Computed values

We ran r2SCAN on Na2Mn5Sb4 [R-3m] and found that its V/N is 24.8 Å^3/atom.

We ran PBE on GaBP2 [R3m] and found that its V/N is 16.1 Å^3/atom.